Computed values

LDA gives UPd2Sn2 in I4/mmm, no. 139 a unit-cell volume of 205.4 Å³, a number of formula units Z of 2 and a volume per atom of 20.54 Å³.

PBEsol gives Au2HgSnSeTe3 in Cm, no. 8 a unit-cell volume (16 atoms) of 497.6 Å³ and a volume per atom of 31.10 Å³.